Simulation summary

ilmenite LN by derived from HSE06, and from the study of self-trapping (r2SCAN, with the carrier's self-interaction removed), with any spin-orbit correction → calculated bandgap with any SOC correction, minus the depth of the electron polaron level 3.51 eV